Simulation summary

In the lab, Np2S3 (Pnma) shows a density of 8.9 g/cm³ (orthorhombic). We ran r2SCAN on Np2S3 in Pnma and found that its energy above hull is 0.0 meV/atom, its cohesive energy is 5.70 eV/atom, its states at Fermi level is 0.04 per eV per atom, its unenhanced Sommerfeld coefficient is 0.45 mJ/(mol K²), its density is 8.21 g/cm³ and its formation energy with spin-orbit coupling is -2.097 eV/atom.
When Ag6Y5Ca in Cmmm, No. 65 is calculated with r2SCAN, the energy above hull is 5 meV/atom, the cohesive energy is 3.64 eV/atom, the states at Fermi level is 0.60 per eV per atom, the unenhanced Sommerfeld coefficient is 17.0 mJ/(mol K²) and the density is 6.54 g/cm³.
We ran r2SCAN on Al13Au9Ba4 in P-6m2, No. 187 and found that its energy above hull is 19 meV/atom, its cohesive energy is 3.89 eV/atom, its states at Fermi level is 0.39 per eV per atom, its unenhanced Sommerfeld coefficient is 23.9 mJ/(mol K²), its density is 8.15 g/cm³ and its formation energy with spin-orbit coupling is -0.626 eV/atom.
We ran r2SCAN on Co3YP2 in Pmmn, No. 59 and found that its energy above hull is 8 meV/atom, its cohesive energy is 5.06 eV/atom, its states at Fermi level is 0.45 per eV per atom, its unenhanced Sommerfeld coefficient is 6.36 mJ/(mol K²) and its density is 7.00 g/cm³.
We ran r2SCAN on Sc2TiCo2 in C2/c and found that its energy above hull is 120 meV/atom, its cohesive energy is 4.62 eV/atom, its states at Fermi level is 0.88 per eV per atom, its unenhanced Sommerfeld coefficient is 10.30 mJ/(mol K²) and its density is 5.15 g/cm³.
We ran r2SCAN on AlDyGe in Cmcm, No. 63 and found that its energy above hull is 0.0 meV/atom, its states at Fermi level is 0.26 per eV per atom, its unenhanced Sommerfeld coefficient is 1.80 mJ/(mol K²) and its density is 7.22 g/cm³.
When InAg in C2/m, No. 12 is calculated with r2SCAN, the energy above hull is 51 meV/atom, the cohesive energy is 2.64 eV/atom, the states at Fermi level is 0.29 per eV per atom, the unenhanced Sommerfeld coefficient is 1.36 mJ/(mol K²) and the density is 8.86 g/cm³.
When RuCo3Sc2 in R-3m, No. 166 is calculated with r2SCAN, the energy above hull is 3 meV/atom, the cohesive energy is 5.08 eV/atom, the states at Fermi level is 0.70 per eV per atom, the unenhanced Sommerfeld coefficient is 9.90 mJ/(mol K²) and the density is 7.02 g/cm³.
When La2Sn5 in Cmmm is calculated with r2SCAN, the energy above hull is 0.0 meV/atom, the cohesive energy is 4.09 eV/atom, the states at Fermi level is 0.37 per eV per atom, the unenhanced Sommerfeld coefficient is 6.02 mJ/(mol K²), the density is 7.25 g/cm³ and the formation energy with spin-orbit coupling is -0.643 eV/atom.
We ran r2SCAN on Sc3BSb in Pm-3m and found that its energy above hull is 59 meV/atom, its cohesive energy is 4.92 eV/atom, its states at Fermi level is 0.51 per eV per atom, its unenhanced Sommerfeld coefficient is 6.00 mJ/(mol K²), its density is 4.48 g/cm³ and its formation energy with spin-orbit coupling is -0.750 eV/atom.
When MgGa3 in Pmm2 is calculated with r2SCAN, the energy above hull is 133 meV/atom, the cohesive energy is 2.54 eV/atom, the states at Fermi level is 0.38 per eV per atom, the unenhanced Sommerfeld coefficient is 3.60 mJ/(mol K²) and the density is 5.30 g/cm³.
When Zr9W4Ni in P63/mmc is calculated with r2SCAN, the energy above hull is 23 meV/atom, the cohesive energy is 6.37 eV/atom, the states at Fermi level is 0.86 per eV per atom, the unenhanced Sommerfeld coefficient is 28.4 mJ/(mol K²), the density is 9.43 g/cm³ and the formation energy with spin-orbit coupling is -0.094 eV/atom.